Calculated properties

Compound & Space group & Case & Method & Result \\
\hline
LaAu3TlIn3 & Pmm2 & element: La & a learned potential, harmonic, on a structure that the potential relaxed and DFT didn't & ω$_{upper}$/ω$_{lower}$ of the lowest phonon gap (MLIP, 1 if none) 1; MLIP zero-point energy E$_{ZPE}$ 17.6 meV/atom; vibrational contribution to the entropy at T = 298 K (ML potential) 384.0 J/(mol K); MLIP-predicted mean lanthanum phonon frequency 70 cm^-1; rms displacement of La along one axis at 298 K from a machine-learned potential 0.115 angstrom \\
LaP$_3$O$_9$ & P2$_1$/c & - & a learned potential, harmonic, on a structure that the potential relaxed and DFT didn't & ω$_{upper}$/ω$_{lower}$ of the lowest phonon gap (MLIP, 1 if none) 1.06; MLIP zero-point energy E$_{ZPE}$ 98.3 meV/atom; vibrational contribution to the entropy at T = 298 K (ML potential) 224 J/(mol K) \\
CdB$_2$O$_4$ & P2$_1$/c & - & a learned potential, harmonic, on a structure that the potential relaxed and DFT didn't & ω$_{upper}$/ω$_{lower}$ of the lowest phonon gap (MLIP, 1 if none) 1.08; MLIP zero-point energy E$_{ZPE}$ 108.5 meV/atom; vibrational contribution to the entropy at T = 298 K (ML potential) 116.2 J/(mol K) \\
NbPdAu$_2$ & Pmmn & element: Au & a learned potential, harmonic, on a structure that the potential relaxed and DFT didn't & ω$_{upper}$/ω$_{lower}$ of the lowest phonon gap (MLIP, 1 if none) 1; MLIP zero-point energy E$_{ZPE}$ 24.8 meV/atom; vibrational contribution to the entropy at T = 298 K (ML potential) 152.8 J/(mol K); MLIP-predicted mean gold phonon frequency 110 cm^-1; rms displacement of Au along one axis at 298 K from a machine-learned potential 0.069 angstrom \\
KNa5Al2F12 & R3 & - & a learned potential, harmonic, on a structure that the potential relaxed and DFT didn't & ω$_{upper}$/ω$_{lower}$ of the lowest phonon gap (MLIP, 1 if none) 1.04; MLIP zero-point energy E$_{ZPE}$ 53.1 meV/atom; vibrational contribution to the entropy at T = 298 K (ML potential) 482 J/(mol K) \\
Cs$_2$LiBiO$_4$ & Cmc2$_1$ & - & a learned potential, harmonic, on a structure that the potential relaxed and DFT didn't & ω$_{upper}$/ω$_{lower}$ of the lowest phonon gap (MLIP, 1 if none) 1.09; MLIP zero-point energy E$_{ZPE}$ 46.6 meV/atom; vibrational contribution to the entropy at T = 298 K (ML potential) 262.4 J/(mol K) \\
ordered Cs$_{0.5}$K$_{0.5}$AuS$_2$ & P4/mnc & element: K & PET-MAD, harmonic, on a structure that the potential relaxed and DFT didn't & ω$_{upper}$/ω$_{lower}$ of the lowest phonon gap (MLIP, 1 if none) 1.4; MLIP zero-point energy E$_{ZPE}$ 31.1 meV/atom; vibrational contribution to the entropy at T = 298 K (ML potential) 151.2 J/(mol K); MLIP-predicted mean potassium phonon frequency 84 cm^-1; average spring constant of potassium atoms from a machine-learned force field (MLFF) 18 N/m; rms displacement of K along one axis at 0 K from a machine-learned potential 0.0748 angstrom \\
BaSrSnO$_4$ & C2/m & - & a learned potential, harmonic, on a structure that the potential relaxed and DFT didn't & ω$_{upper}$/ω$_{lower}$ of the lowest phonon gap (MLIP, 1 if none) 1.05; MLIP zero-point energy E$_{ZPE}$ 52.2 meV/atom; vibrational contribution to the entropy at T = 298 K (ML potential) 179.9 J/(mol K) \\
NiC$_6$Bi$_2$ & R$\bar{3}$m & - & PET-MAD, harmonic (on a structure that the potential relaxed and DFT didn't) & ω$_{upper}$/ω$_{lower}$ of the lowest phonon gap (MLIP, 1 if none) 1; MLIP zero-point energy E$_{ZPE}$ 122.4 meV/atom; vibrational contribution to the entropy at T = 298 K (ML potential) 173.7 J/(mol K); constant-volume heat capacity C$_V$ at 298 K (MLIP, harmonic approximation) 122.4 J/(mol K) \\
ordered Cs$_{0.5}$Li$_{0.5}$Br & P4/nmm & - & a learned potential, harmonic, on a structure that the potential relaxed and DFT didn't & ω$_{upper}$/ω$_{lower}$ of the lowest phonon gap (MLIP, 1 if none) 1.41; MLIP zero-point energy E$_{ZPE}$ 22.3 meV/atom; vibrational contribution to the entropy at T = 298 K (ML potential) 91.8 J/(mol K) \\
Gd$_2$BeO$_4$ & P2$_1$/c & - & a learned potential, harmonic, on a structure that the potential relaxed and DFT didn't & ω$_{upper}$/ω$_{lower}$ of the lowest phonon gap (MLIP, 1 if none) 1.05; MLIP zero-point energy E$_{ZPE}$ 70.8 meV/atom; vibrational contribution to the entropy at T = 298 K (ML potential) 134.4 J/(mol K) \\
MgRuGe & Pnma & element: Ge & a learned potential, harmonic, on a structure that the potential relaxed and DFT didn't & ω$_{upper}$/ω$_{lower}$ of the lowest phonon gap (MLIP, 1 if none) 1; MLIP zero-point energy E$_{ZPE}$ 34.9 meV/atom; vibrational contribution to the entropy at T = 298 K (ML potential) 92.1 J/(mol K); MLIP-predicted mean germanium phonon frequency 189 cm^-1; rms displacement of Ge along one axis at 298 K from a machine-learned potential 0.085 angstrom \\